Computed values

According to HSE06+SOC, electrons in AgBiSnS3 (P21/m) has a highest power factor over relaxation time (with a coefficient of at least 100 microvolt per K, 300 K) of 11 ×10¹⁰ W/(m K² s). According to HSE06+SOC, hole carriers in Cd2CaSb2 (P-3m1, No. 164) has a highest power factor over relaxation time (with a coefficient of at least 100 microvolt per K, 300 K) of 5.0 ×10¹⁰ W/(m K² s). At the r2SCAN+SOC level, electrons in Sr2HfZrO6 (Fm-3m) shows a highest power factor over relaxation time (300 K) of 9.6 ×10¹⁰ W/(m K² s), a highest power factor over relaxation time (600 K) of 34 ×10¹⁰ W/(m K² s) and a highest power factor over relaxation time (900 K) of 67 ×10¹⁰ W/(m K² s). According to HSE06+SOC, hole carriers in AlAgGeSe4 (I-4, No. 82) has a highest power factor over relaxation time (300 K) of 37 ×10¹⁰ W/(m K² s), a highest power factor over relaxation time (600 K) of 51 ×10¹⁰ W/(m K² s) and a highest power factor over relaxation time (900 K) of 53 ×10¹⁰ W/(m K² s). According to HSE06+SOC, holes in Na3PaF8 (I4/mmm) has a highest power factor over relaxation time (300 K) of 14 ×10¹⁰ W/(m K² s), a highest power factor over relaxation time (600 K) of 19 ×10¹⁰ W/(m K² s) and a highest power factor over relaxation time (900 K) of 19 ×10¹⁰ W/(m K² s). According to r2SCAN+SOC, conduction electrons in double perovskite InCa2SbO6 has a highest power factor over relaxation time (300 K) of 2.7 ×10¹⁰ W/(m K² s), a highest power factor over relaxation time (600 K) of 7.4 ×10¹⁰ W/(m K² s) and a highest power factor over relaxation time (900 K) of 13 ×10¹⁰ W/(m K² s). At the HSE06+SOC level, holes in Cu2SiS3 (Imm2) shows a highest power factor over relaxation time (300 K) of 12 ×10¹⁰ W/(m K² s), a highest power factor over relaxation time (600 K) of 22 ×10¹⁰ W/(m K² s) and a highest power factor over relaxation time (900 K) of 31 ×10¹⁰ W/(m K² s). According to r2SCAN+SOC, hole carriers in Ca3Sr2P4 (P2_1/c, No. 14) (remark: The undoped crystal's own electrons and holes change the coefficient by 10 μV/K or more up to 10¹⁹ per cm³ at 900 K, and the second set's often at heavier doping and lower temperature too. Those values hang on the gap, and on giving electrons and holes the same relaxation time. r2SCAN usually makes a gap too narrow. HSE06 gives these bands a gap of 1.53 eV) has a highest power factor over relaxation time (300 K) of 16 ×10¹⁰ W/(m K² s), a highest power factor over relaxation time (600 K) of 31 ×10¹⁰ W/(m K² s) and a highest power factor over relaxation time (900 K) of 35 ×10¹⁰ W/(m K² s). According to HSE06+SOC, hole carriers in Ga2Mg3Se6 (R3, No. 146) has a highest power factor over relaxation time (300 K) of 10 ×10¹⁰ W/(m K² s), a highest power factor over relaxation time (600 K) of 19 ×10¹⁰ W/(m K² s) and a highest power factor over relaxation time (900 K) of 23 ×10¹⁰ W/(m K² s). At the HSE06+SOC level, conduction electrons in TiZrCa2O6 (P2_1/c, No. 14) shows a highest power factor over relaxation time (300 K) of 26 ×10¹⁰ W/(m K² s), a highest power factor over relaxation time (600 K) of 60 ×10¹⁰ W/(m K² s) and a highest power factor over relaxation time (900 K) of 85 ×10¹⁰ W/(m K² s). At the HSE06+SOC level, hole carriers in SnCaTeO6 (P-31c, No. 163) (remark: The holes are so heavy that they may hop rather than move in bands, which the calculation assumes) shows a highest power factor over relaxation time (300 K) of 11 ×10¹⁰ W/(m K² s). According to HSE06+SOC, hole carriers in BiBa4AsO (I4mm, No. 107) has a highest power factor over relaxation time (300 K) of 3.1 ×10¹⁰ W/(m K² s), a highest power factor over relaxation time (600 K) of 7.7 ×10¹⁰ W/(m K² s) and a highest power factor over relaxation time (900 K) of 12 ×10¹⁰ W/(m K² s).